Calculated properties

Q: What does r²SCAN+rVV10 give for Cs₃As₂Cl₉ (R3m)?
A: The volume of the conventional unit cell (hexagonal axes) is 1233 Å³ and the number of atoms in the cell is 42.

Q: What does DFT-r2SCAN give for AgIr₃Ba₄ (Pm)?
A: The unit-cell volume (Z = 1) is 247.4 Å³.

Q: What does DFT-r2SCAN give for Li2SrOBr2 (Cmc21)?
A: The unit cell volume (Z = 4) is 550.6 Å³.

Task: estimate the DFT-r2SCAN result for NaCu6As3 (P31m).
Answer: unit cell volume 352.0 Å³, number of atoms in the cell 20 and volume per atom 17.60 Å³

Q: What does DFT-r2SCAN give for Al₃₅MnON₃₅ (P3m1)?
A: The volume of the conventional unit cell is 753.8 Å³ and the number of formula units Z is 1.

Q: What does DFT-HSE06 give for CuPd₃Pt₂ (P4/mmm)?
A: The volume of the unit cell is 86.91 Å³, the number of atoms in the cell is 6 and the volume per atom is 14.49 Å³.

Q: What does PET-MAD-S 1.6 (machine-learned potential) give for tetragonal tungsten disilicide?
A: The unit cell volume is 79.98 Å³ and the number of atoms in the cell is 6.

Q: What does DFT-HSE06 give for Al₂CaSe₂S₂ (Fddd)?
A: The cell volume is 5273 Å³ and the number of formula units Z is 32.

Task: estimate the DFT-PBEsol result for SnIn₂STe₂ (P3m1).
Answer: unit cell volume 163.9 Å³, number of atoms in the cell 6 and volume per atom 27.31 Å³

Q: What does DFT-PBEsol give for WTeO₆ (Fm3̄m)?
A: The unit cell volume (Z = 4) is 431.4 Å³ and the volume per atom is 13.48 Å³.

Q: What does DFT-HSE06 give for BiIn₂LiSe₂ (I4̄m2)?
A: The unit cell volume (12 atoms) is 360.4 Å³.

Q: What does DFT-r2SCAN give for Ni₂Mn₂GeSb (I4̄2d)?
A: The cell volume (Z = 4) is 378.2 Å³ and the volume per atom is 15.76 Å³.

Task: estimate the vdW-DF-cx result for B1 magnesium oxide.
Answer: cell volume V (8 atoms) 77.21 Å³

Q: What does r²SCAN+rVV10 give for C8H24MnN2Se10Sn4 (I-4)?
A: The unit cell volume is 1484 Å³ and the number of formula units Z is 2.

Task: estimate the PBE+U result for Li5V2Fe5O12 (C2).
Answer: unit cell volume 459.4 Å³ and number of formula units Z 2

Q: What does PET-OMat-S (machine-learned potential) give for Ga₂ZrCaSi₂ (Imm2)?
A: The unit-cell volume is 229.9 Å³, the number of formula units Z is 2 and the volume per atom is 19.16 Å³.

Q: What does DFT-HSE06 give for Cu2HgSiSe4 (I-42m)?
A: The unit-cell volume is 364.6 Å³, the number of formula units Z is 2 and the volume per atom is 22.79 Å³.

Task: estimate the HSE12s result for Ca₆SiGeO₂ (Fm3̄m).
Answer: cell volume 836.9 Å³ and number of atoms in the cell 40

Task: estimate the CHGNet 0.3.0 (machine-learned potential) result for In (Im-3m).
Answer: unit cell volume 56.27 Å³ and number of atoms in the cell 2

Task: estimate the vdW-DF-cx result for HfSe₂S (P2₁/m).
Answer: cell volume V (8 atoms) 173.2 Å³

Q: What does MACE-MPA-0 (machine-learned potential) give for Co₂La₂Mg₃ (C2/m)?
A: The unit cell volume (Z = 2) is 314.7 Å³.

Task: estimate the DFT (LDA) result for Si₄C₃Ge (P4̄3m).
Answer: volume of the unit cell (Z = 1) 98.10 Å³ and volume per atom 12.26 Å³

Q: What does DFT-PBEsol give for Zr₂H₃ (Ia3̄d)?
A: The volume of the unit cell (Z = 8) is 404.4 Å³.

Task: estimate the DFT-r2SCAN result for MnNb₈ (I4/mmm).
Answer: volume of the conventional unit cell (Z = 2) 308.8 Å³ and volume per atom 17.16 Å³

Q: What does r²SCANh give for ZrSc₂MgO₆ (R3)?
A: The cell volume V (hexagonal axes) is 346.5 Å³ and the number of formula units Z is 3.

Q: What does r²SCAN+rVV10 give for SnZnRb₂Br₆ (R3̄)?
A: The volume of the unit cell (hexagonal axes, Z = 3) is 969.3 Å³.

Q: What does r²SCAN+U give for NiLi₂O₂F (C2/m)?
A: The volume of the unit cell is 99.12 Å³ and the number of atoms in the cell is 12.

Q: What does DFT-r2SCAN give for ZnCoSc₂ (Fm3̄m)?
A: The volume of the unit cell (Z = 4) is 273.9 Å³.

Task: estimate the CHGNet 0.3.0 (machine-learned potential) result for Ruddlesden-Popper ZrSr₂O₄ (I4/mmm).
Answer: volume of the conventional unit cell (14 atoms) 224.2 Å³

Task: estimate the SevenNet-l3i5 (machine-learned potential) result for InAg₂ (C2/c) (remark: doubtful: it relaxed to a cell whose proportions differ from the given one's by over 8%).
Answer: volume of the unit cell (Z = 4) 236.5 Å³

Task: estimate the MACE-MPA-0 (machine-learned potential) result for SnGeTa₂O₆ (C2).
Answer: volume of the conventional unit cell 342.2 Å³, number of formula units Z 2 and volume per atom 17.11 Å³

Task: estimate the r²SCAN+SOC result for RhTa₃ (Cmcm).
Answer: cell volume 267.9 Å³ and number of atoms in the cell 16